Formula	Symmetry	System	Functional	Remark	Result	measured
Bi$_{2}$Ca$_{3}$Ba$_{2}$O$_{2}$	P$\bar{4}$m2	-	r2SCAN meta-GGA	-	volume 28.7 Å3/atom	-
NbSbO$_{5}$	C2/c	-	r2SCAN meta-GGA	-	high-frequency dielectric constant 4.84; ε$_{ion}$ 21.8; real part of the refractive index 2.20; optical anisotropy Δn 0.205; sub-gap reflectivity R 0.140; electronic polarisability 11.5 Å³ per formula unit	-
GaCuLaSrO$_{5}$	Cc	-	r2SCAN meta-GGA	-	E above hull 5 meV/atom; cohesive energy per atom 5.47 eV per atom; crystallographic density D$_{x}$ 5.96 g/cm^3	-
orthorhombic W$_{3}$Sc$_{2}$O$_{12}$	-	-	r2SCAN meta-GGA	-	Fröhlich coupling constant α for electrons 3.69; conduction-band polaron binding energy 275 meV; dimensionless Fröhlich hole–phonon coupling constant 6.95; effective longitudinal optical phonon frequency 71 meV	-
Mo$_{3}$InLiO$_{8}$	P3m1	-	r2SCAN + spin-orbit coupling	-	magnitude of the valence-band spin splitting 0.00 meV; spin-orbit-induced spin splitting in the conduction band 0.00 meV	-
Ag2TcI6	R-3	-	r2SCAN+rVV10	-	electron mass m* in the basal (ab) plane 1.7 m_0; effective mass of electrons along the crystallographic c axis 3.2 m_0	-
RbCu2VS4	Ama2	-	r2SCAN + spin-orbit coupling	The undoped crystal's own electrons and holes change the coefficient by 10 μV/K or more up to 10¹⁸ per cm³ at 900 K, and the second set's often at heavier doping and lower temperature too. Those values hang on the gap, and on giving electrons and holes the same relaxation time. r2SCAN usually makes a gap too narrow	a-axis electrical conductivity per relaxation time σ/τ of the undoped material at 600 K 5.6e-05 ×10¹⁸ per Ω m s; a-axis electrical conductivity per relaxation time σ/τ of the undoped material at 900 K 0.0063 ×10¹⁸ per Ω m s; σ$_{bb}$/τ at zero doping and T = 600 K 1.7e-05 ×10¹⁸ per Ω m s; σ$_{bb}$/τ at zero doping and T = 900 K 0.0014 ×10¹⁸ per Ω m s; undoped electrical conductivity over relaxation time along the c axis at 600 K 0.00010 ×10¹⁸ per Ω m s; undoped electrical conductivity over relaxation time along the c axis at 900 K 0.011 ×10¹⁸ per Ω m s	-
amorphous Ge$_{0.29}$As$_{0.41}$Te$_{0.3}$	-	-	r2SCAN+rVV10	a learned potential made the glass; this method failed its lab check; its conductivities tend to be low	κ$_{AF}$ at 100 K 0.145 W/(m·K); κ$_{AF}$ at 150 K 0.153 W/(m·K); κ$_{AF}$ at 200 K 0.156 W/(m·K); κ$_{AF}$ at 250 K 0.158 W/(m·K); κ$_{AF}$ at 400 K 0.160 W/(m·K); κ$_{AF}$ at 500 K 0.161 W/(m·K)	-
AlPdIrZr	F$\bar{4}$3m	-	r2SCAN meta-GGA	-	Zr 4d partial density of states at the Fermi level per eV per Zr atom 0.59; Ir 5d partial density of states at the Fermi level per eV per Ir atom 0.45; Pd 4d partial density of states at the Fermi level per eV per Pd atom 0.35; Al 3p partial density of states at the Fermi level per eV per Al atom 0.38	-
Ru$_{2}$Nb	I4/mmm	-	r2SCAN meta-GGA	-	in-plane ρλ product 6.973 10⁻¹⁶ Ω m²; c-axis resistivity scaling figure of merit (ρ$_{0λ}$) 16.77 10⁻¹⁶ Ω m²	-
MgPd2Ga	Fm-3m	-	PET-OMAD-S (machine-learned potential)	-	ΔE$_{f}$ -0.72 eV per atom	-
NiIrTaTe2	P63mc	-	r2SCAN+rVV10	-	net spin moment 0.00 μB per atom	-
Cu$_{3}$SrSO$_{3}$	Pm	-	r2SCAN+D3(BJ)-ATM	doubtful: the cell and its end members may not have kept one structure	ΔH$_{mix}$ relative to SrCu$_{3}$O$_{4}$ (Cmmm) and SrCu$_{3}$S$_{4}$ (Cmmm) 127.3 meV/atom	-
AgSrSi$_{3}$	I4mm	-	r2SCAN meta-GGA	-	lowest optical-branch frequency at the BZ center (negative for an imaginary mode) 104.5 1/cm	-
AuZn	P-6m2	on the lattice of AuAl	HSE12s	-	lowest optical-branch frequency at the BZ center (negative for an imaginary mode) 143.7 1/cm	-
scheelite-type MoCaO$_{4}$	I4$_{1}$/a	-	HSE06+BSE	-	exciton binding energy (lowest direct state) 1.383 eV; lowest bright exciton energy 3.814 eV; 589 nm refractive index with excitonic contributions included 2.071	refractive index = 1.974 (powellite, tetragonal, at 589 nm)
Ga$_{9}$ZrY$_{2}$	P4/mmm	-	r2SCAN meta-GGA	-	volume 18.4 Å3/atom	-
BiY$_{2}$Te$_{3}$	P$\bar{4}$m2	(001)-oriented surface	r2SCAN+rVV10	-	work function φ 4.98 eV	-
AlN deposited on monolayer WSe$_{2}$	-	-	r2SCAN with hybrid band edges	a learned potential made the glass; this method failed its lab check	conduction band offset of AlN with respect to WSe$_{2}$ 0.89 eV; valence band offset of WSe$_{2}$ with respect to AlN 0.985 eV	-
Ni$_{12}$Yb$_{2}$As$_{7}$	P$\bar{6}$	-	r2SCAN meta-GGA	-	Yb 5d partial density of states at the Fermi level per eV per Yb atom 0.53; Yb 4f partial density of states at the Fermi level per eV per Yb atom 0.78; Ni 3d partial density of states at the Fermi level per eV per Ni atom 0.82; As 4s partial density of states at the Fermi level per eV per As atom 0.030; As 4p partial density of states at the Fermi level per eV per As atom 0.44	-
SnCaSe$_{2}$	P4/mmm	-	r2SCAN+rVV10	-	rigidity modulus 31 GPa; E 79 GPa	-
SrCo2Si2	Fddd	-	HSE06 hybrid DFT	-	computed band gap E$_{g}$ 0.00 eV	-
MnSbTe	P21/c	-	r2SCAN+rVV10	-	ΔE$_{f}$ -0.26 eV per atom	-
MnBa$_{2}$S$_{4}$	I4/mmm	-	r2SCAN + spin-orbit coupling	-	MCA constant -0.11 MJ/m³; anisotropy energy E$_{ani}$ -0.12 meV per magnetic atom; spin-only magnetisation 0.21 T	-
HgZn$_{3}$C$_{4}$N$_{8}$	I$\bar{4}$2m	-	r2SCAN meta-GGA	-	crystallographic density D$_{x}$ 4.12 g/cm^3; decomposition energy (negative if stable) 134 meV/atom; cohesive energy per atom 4.57 eV per atom	-
VBeCsO$_{4}$	Pnma	-	r2SCAN meta-GGA	-	E above hull 0.0 meV/atom; cohesive energy per atom 5.62 eV per atom; crystallographic density D$_{x}$ 3.85 g/cm^3	-
NbFeF$_{6}$	Fm$\bar{3}$m	-1% (001) biaxial strain	PET-OMat-S (machine-learned potential)	-	strain-induced change in total energy 2.027 meV/atom; average in-plane stress (σ$_{xx}$ + σ$_{yy}$)/2 (tensile > 0) -1.964 GPa	-
Ac5As2O10Cl	C2/m	-	r2SCAN + spin-orbit coupling	-	magnitude of the valence-band spin splitting 0.00 meV; valence-band linear Rashba/Dresselhaus spin-splitting coefficient 0.00 eV Å; spin-orbit-induced spin splitting in the conduction band 0.00 meV; conduction band spin splitting parameter α$_{c}$ 0.00 eV Å	-
GaY$_{6}$Te$_{3}$Se$_{2}$	C2/m	-	r2SCAN+rVV10	-	Drude plasma energy ħΩ_p 3.67 eV; Fermi-surface rms average of v$_{F}$ 5.96 ×10⁵ m/s; ρλ 22.5 ×10⁻¹⁶ Ω m²; smallest intraband plasma frequency 2.89 eV; maximum Drude plasma frequency 4.02 eV; ρ$_{0λ}$ along the best axis 18.4 ×10⁻¹⁶ Ω m²	-
HgAg$_{2}$SiSe$_{2}$S$_{2}$	C2	-	r2SCAN meta-GGA	-	minimum Si–S interatomic distance 2.13 angstrom; minimum Si–Se interatomic distance 2.30 angstrom; minimum Ag–S interatomic distance 2.50 angstrom; minimum Hg–Se interatomic distance 2.65 angstrom	-
TiScSbO$_{6}$	P$\bar{3}$1c	(11$\bar{2}$0)-oriented surface, outermost layer 2 O, subsurface O	r2SCAN meta-GGA	-	Δz of surface O (positive away from the slab center) -0.09 angstrom	-
amorphous SiO$_{2}$/largely crystalline HfO$_{2}$ with a layer of W oxide at 3.6×10¹⁴ cations/cm²	-	-	r2SCAN meta-GGA	a learned potential made the glass; this method failed its lab check	gate threshold voltage shift -0.189 V; Δt (thickness added to the stack) 2.286 angstrom; energy per cation relative to the crystalline oxide 0.142 eV	-